Simulation summary

Compound	Symmetry	System	Theory	Remark	Result
TeSe3O9	Cc	electrons as charge carriers	r2SCAN + SOC	-	highest power factor over relaxation time (300 K) 5.3 ×10¹⁰ W/(m K² s); highest power factor over relaxation time (600 K) 6.7 ×10¹⁰ W/(m K² s); highest power factor over relaxation time (900 K) 6.1 ×10¹⁰ W/(m K² s)
Zr2TiSe6	C2/m	hole transport	HSE06 + SOC	-	highest power factor over relaxation time (300 K) 7.0 ×10¹⁰ W/(m K² s); highest power factor over relaxation time (600 K) 21 ×10¹⁰ W/(m K² s); highest power factor over relaxation time (900 K) 37 ×10¹⁰ W/(m K² s)
monoclinic Y2O3	C2/m	electrons as charge carriers	HSE06 + SOC	-	highest power factor over relaxation time (300 K) 4.1 ×10¹⁰ W/(m K² s); highest power factor over relaxation time (600 K) 11 ×10¹⁰ W/(m K² s); highest power factor over relaxation time (900 K) 18 ×10¹⁰ W/(m K² s)
ordered Ba0.5Ca0.5As	P-6m2	hole transport	r2SCAN + SOC	The undoped crystal's own electrons and holes change the coefficient by 10 μV/K or more up to 10¹⁸ per cm³ at 300 K, up to 10¹⁹ at 600 K and up to 10²⁰ at 900 K, and the second set's often at heavier doping and lower temperature too. Those values, of which some even have their sign reversed, hang on the gap, and on giving electrons and holes the same relaxation time. r2SCAN usually makes a gap too narrow. HSE06 gives these bands a gap of 0.44 eV	highest power factor over relaxation time (300 K) 4.1 ×10¹⁰ W/(m K² s); highest power factor over relaxation time (600 K) 15 ×10¹⁰ W/(m K² s); highest power factor over relaxation time (900 K) 30 ×10¹⁰ W/(m K² s)
Na3Rh(NO2)6	R-3m	electrons as charge carriers	r2SCAN + SOC	The electrons are so heavy that they may hop rather than move in bands, which the calculation assumes	highest power factor over relaxation time (300 K) 11 ×10¹⁰ W/(m K² s); highest power factor over relaxation time (600 K) 9.0 ×10¹⁰ W/(m K² s); highest power factor over relaxation time (900 K) 7.9 ×10¹⁰ W/(m K² s)
ScIr3B4	P63/m	electrons	HSE06 + SOC	-	highest power factor over relaxation time (300 K) 3.2 ×10¹⁰ W/(m K² s); highest power factor over relaxation time (600 K) 3.9 ×10¹⁰ W/(m K² s); highest power factor over relaxation time (900 K) 2.2 ×10¹⁰ W/(m K² s)
GeAs2	Pbam	electrons	HSE06 + SOC	-	highest power factor over relaxation time (300 K) 12 ×10¹⁰ W/(m K² s); highest power factor over relaxation time (600 K) 39 ×10¹⁰ W/(m K² s); highest power factor over relaxation time (900 K) 68 ×10¹⁰ W/(m K² s)
Rh2(SO4)3	R-3	hole transport	HSE06 + SOC	The holes are so heavy that they may hop rather than move in bands, which the calculation assumes	highest power factor over relaxation time (300 K) 4.7 ×10¹⁰ W/(m K² s); highest power factor over relaxation time (600 K) 5.3 ×10¹⁰ W/(m K² s); highest power factor over relaxation time (900 K) 5.6 ×10¹⁰ W/(m K² s)
perovskite YGaO3	Pnma	electrons	r2SCAN + SOC	-	highest power factor over relaxation time (300 K) 2.9 ×10¹⁰ W/(m K² s); highest power factor over relaxation time (600 K) 7.9 ×10¹⁰ W/(m K² s); highest power factor over relaxation time (900 K) 14 ×10¹⁰ W/(m K² s)
AgAlGe2O6	C2/c	electrons as charge carriers	HSE06 + SOC	-	highest power factor over relaxation time (300 K) 2.7 ×10¹⁰ W/(m K² s); highest power factor over relaxation time (600 K) 7.4 ×10¹⁰ W/(m K² s); highest power factor over relaxation time (900 K) 13 ×10¹⁰ W/(m K² s)
CuGaSeS	Cc	electrons as charge carriers	r2SCAN + SOC	-	highest power factor over relaxation time (with a coefficient of at least 100 microvolt per K, 900 K) 6.9 ×10¹⁰ W/(m K² s)
Rb2PO3F	Pnma	hole transport	HSE06 + SOC	The holes are so heavy that they may hop rather than move in bands, which the calculation assumes	highest power factor over relaxation time (300 K) 7.8 ×10¹⁰ W/(m K² s); highest power factor over relaxation time (600 K) 8.2 ×10¹⁰ W/(m K² s); highest power factor over relaxation time (900 K) 6.8 ×10¹⁰ W/(m K² s)
ordered AuTe0.5S0.5	Cm	electrons as charge carriers	HSE06 + SOC	-	highest power factor over relaxation time (300 K) 5.9 ×10¹⁰ W/(m K² s); highest power factor over relaxation time (600 K) 18 ×10¹⁰ W/(m K² s); highest power factor over relaxation time (900 K) 32 ×10¹⁰ W/(m K² s)
AlF3	Pm-3m	hole transport	HSE06 + SOC	-	highest power factor over relaxation time (300 K) 41 ×10¹⁰ W/(m K² s); highest power factor over relaxation time (600 K) 66 ×10¹⁰ W/(m K² s); highest power factor over relaxation time (900 K) 80 ×10¹⁰ W/(m K² s)
Li8N2Te	I4_1md	electrons as charge carriers	r2SCAN + SOC	-	highest power factor over relaxation time (300 K) 24 ×10¹⁰ W/(m K² s); highest power factor over relaxation time (600 K) 51 ×10¹⁰ W/(m K² s); highest power factor over relaxation time (900 K) 66 ×10¹⁰ W/(m K² s)
LiGe2N3	Cmc21	holes	r2SCAN + SOC	-	highest power factor over relaxation time (300 K) 33 ×10¹⁰ W/(m K² s); highest power factor over relaxation time (600 K) 42 ×10¹⁰ W/(m K² s); highest power factor over relaxation time (900 K) 41 ×10¹⁰ W/(m K² s)
PtSe2	R-3m	hole transport	r2SCAN + SOC	The undoped crystal's own electrons and holes change the coefficient by 10 μV/K or more up to 10¹⁹ per cm³ at 300 K, up to 10²⁰ at 600 K and up to 10²⁰ at 900 K, and the second set's often at heavier doping and lower temperature too. Those values, of which some even have their sign reversed, hang on the gap, and on giving electrons and holes the same relaxation time. r2SCAN usually makes a gap too narrow. HSE06 gives these bands a gap of 0.46 eV	highest power factor over relaxation time (300 K) 8.1 ×10¹⁰ W/(m K² s); highest power factor over relaxation time (600 K) 20 ×10¹⁰ W/(m K² s); highest power factor over relaxation time (900 K) 25 ×10¹⁰ W/(m K² s)
Heusler alloy Ru2TiGe	-	hole transport	r2SCAN + SOC	The undoped crystal's own electrons and holes change the coefficient by 10 μV/K or more up to 10¹⁹ per cm³ at 300 K, up to 10¹⁹ at 600 K and up to 10²⁰ at 900 K, and the second set's often at heavier doping and lower temperature too. Those values hang on the gap, and on giving electrons and holes the same relaxation time. HSE06 gives these bands a gap of 0.69 eV	highest power factor over relaxation time (300 K) 5.7 ×10¹⁰ W/(m K² s); highest power factor over relaxation time (600 K) 15 ×10¹⁰ W/(m K² s); highest power factor over relaxation time (900 K) 24 ×10¹⁰ W/(m K² s)
RbSbBrF3	P-1	electrons as charge carriers	HSE06 + SOC	-	highest power factor over relaxation time (300 K) 4.4 ×10¹⁰ W/(m K² s); highest power factor over relaxation time (600 K) 12 ×10¹⁰ W/(m K² s); highest power factor over relaxation time (900 K) 15 ×10¹⁰ W/(m K² s)
beta-GaS	P63/mmc	electrons	HSE06 + SOC	-	highest power factor over relaxation time (300 K) 15 ×10¹⁰ W/(m K² s); highest power factor over relaxation time (600 K) 43 ×10¹⁰ W/(m K² s); highest power factor over relaxation time (900 K) 76 ×10¹⁰ W/(m K² s)
TbAuGe	P6_3mc	electrons as charge carriers	r2SCAN + SOC	The undoped crystal's own electrons and holes change the coefficient by 10 μV/K or more up to 10²¹ per cm³ at 300 K, up to 10²¹ at 600 K and up to 10²¹ at 900 K, and the second set's often at heavier doping and lower temperature too. Those values hang on the overlap, and on giving electrons and holes the same relaxation time. r2SCAN can close a real gap. In the DFT code and without spin-orbit coupling, HSE06 gives these bands no gap	highest power factor over relaxation time (300 K) 20 ×10¹⁰ W/(m K² s); highest power factor over relaxation time (600 K) 32 ×10¹⁰ W/(m K² s); highest power factor over relaxation time (900 K) 30 ×10¹⁰ W/(m K² s)
LiAsF6	R-3	electrons as charge carriers	HSE06 + SOC	-	highest power factor over relaxation time (300 K) 4.2 ×10¹⁰ W/(m K² s); highest power factor over relaxation time (600 K) 11 ×10¹⁰ W/(m K² s); highest power factor over relaxation time (900 K) 19 ×10¹⁰ W/(m K² s)
SrHfO3	P4/mbm	electrons as charge carriers	r2SCAN + SOC	-	highest power factor over relaxation time (300 K) 5.8 ×10¹⁰ W/(m K² s); highest power factor over relaxation time (600 K) 20 ×10¹⁰ W/(m K² s); highest power factor over relaxation time (900 K) 39 ×10¹⁰ W/(m K² s)
Ba2Ca2BiAsO	I4mm	electrons as charge carriers	r2SCAN + SOC	The undoped crystal's own electrons and holes change the coefficient by 10 μV/K or more up to 10¹⁹ per cm³ at 600 K and up to 10¹⁹ at 900 K, and the second set's often at heavier doping and lower temperature too. Those values hang on the gap, and on giving electrons and holes the same relaxation time. r2SCAN usually makes a gap too narrow. HSE06 gives these bands a gap of 0.39 eV	highest power factor over relaxation time (300 K) 2.5 ×10¹⁰ W/(m K² s); highest power factor over relaxation time (600 K) 6.8 ×10¹⁰ W/(m K² s); highest power factor over relaxation time (900 K) 12 ×10¹⁰ W/(m K² s)
ordered Hg0.5Cd0.5S	Pna2_1	hole transport	HSE06 + SOC	-	highest power factor over relaxation time (300 K) 9.9 ×10¹⁰ W/(m K² s); highest power factor over relaxation time (600 K) 29 ×10¹⁰ W/(m K² s); highest power factor over relaxation time (900 K) 48 ×10¹⁰ W/(m K² s)
La5YN6	C2/m	hole transport	r2SCAN + SOC	The undoped crystal's own electrons and holes change the coefficient by 10 μV/K or more up to 10¹⁸ per cm³ at 300 K, up to 10²⁰ at 600 K and up to 10²⁰ at 900 K, and the second set's often at heavier doping and lower temperature too. Those values, of which some even have their sign reversed, hang on the gap, and on giving electrons and holes the same relaxation time. r2SCAN usually makes a gap too narrow. HSE06 gives these bands a gap of 0.74 eV	highest power factor over relaxation time (300 K) 23 ×10¹⁰ W/(m K² s); highest power factor over relaxation time (600 K) 57 ×10¹⁰ W/(m K² s); highest power factor over relaxation time (900 K) 76 ×10¹⁰ W/(m K² s)
SrTa2O3(PO4)2	R-3m	hole transport	HSE06 + SOC	-	highest power factor over relaxation time (300 K) 29 ×10¹⁰ W/(m K² s); highest power factor over relaxation time (600 K) 33 ×10¹⁰ W/(m K² s); highest power factor over relaxation time (900 K) 36 ×10¹⁰ W/(m K² s)
BaAgSb	P63/mmc	electrons	r2SCAN + SOC	The undoped crystal's own electrons and holes change the coefficient by 10 μV/K or more up to 10¹⁸ per cm³ at 300 K, up to 10¹⁹ at 600 K and up to 10²⁰ at 900 K, and the second set's often at heavier doping and lower temperature too. Those values, of which some even have their sign reversed, hang on the gap, and on giving electrons and holes the same relaxation time. r2SCAN usually makes a gap too narrow. HSE06 gives these bands a gap of 0.33 eV	highest power factor over relaxation time (with a coefficient of at least 100 microvolt per K, 600 K) 36 ×10¹⁰ W/(m K² s)
Y3AuO6	P-1	hole transport	r2SCAN + SOC	-	highest power factor over relaxation time (300 K) 11 ×10¹⁰ W/(m K² s); highest power factor over relaxation time (600 K) 19 ×10¹⁰ W/(m K² s); highest power factor over relaxation time (900 K) 20 ×10¹⁰ W/(m K² s)
LuWO4Cl	P-1	electrons as charge carriers	HSE06 + SOC	-	highest power factor over relaxation time (300 K) 5.3 ×10¹⁰ W/(m K² s); highest power factor over relaxation time (600 K) 13 ×10¹⁰ W/(m K² s); highest power factor over relaxation time (900 K) 18 ×10¹⁰ W/(m K² s)
Ag2CdSnTe4	I-42m	electrons	r2SCAN + SOC	The undoped crystal's own electrons and holes change the coefficient by 10 μV/K or more up to 10¹⁸ per cm³ at 300 K, up to 10¹⁹ at 600 K and up to 10¹⁹ at 900 K, and the second set's often at heavier doping and lower temperature too. Those values hang on the gap, and on giving electrons and holes the same relaxation time. r2SCAN usually makes a gap too narrow. HSE06 gives these bands a gap of 0.38 eV	highest power factor over relaxation time (with a coefficient of at least 100 microvolt per K, 300 K) 3.3 ×10¹⁰ W/(m K² s)
InAlS3	Cmc2_1	hole transport	r2SCAN + SOC	-	highest power factor over relaxation time (300 K) 22 ×10¹⁰ W/(m K² s); highest power factor over relaxation time (600 K) 40 ×10¹⁰ W/(m K² s); highest power factor over relaxation time (900 K) 54 ×10¹⁰ W/(m K² s)